crystal	method	remark	n at 633 nm
amorphous Sn53Ga37In10 oxide	r2SCAN with HSE06's shift	a learned potential made the glass	2.031
a-C-B-H (8 at.% B and 6 at.% H, balance C, mass density 3.199 g cm⁻³)	r2SCAN with HSE06's shift	a learned potential made the glass; this method failed a lab check: refractive index	2.738
amorphous Si64C29O7 at 2.610 g/cm³	r2SCAN with HSE06's shift	a learned potential made the glass; this method failed a lab check: refractive index	3.371